V2CuGa (space group Pmmm) by optPBE-vdW → lowest ω_opt(Γ) (< 0 if imaginary) 124.7 cm⁻¹
CrIr3 (space group Pm-3m), biaxial ε∥ = -0.75%, (110) plane by DFT-r2SCAN → lowest ω_opt(Γ) (< 0 if imaginary) 128.6 cm⁻¹
CaZr2Ni2 (space group I4/mmm), at the lattice parameters of CaZr2Ir2 by HISS → lowest ω_opt(Γ) (< 0 if imaginary) 96.66 cm⁻¹
KNa2Au3SbAs (space group R3m) by DFT-HSE06 → lowest ω_opt(Γ) (< 0 if imaginary) 33.97 cm⁻¹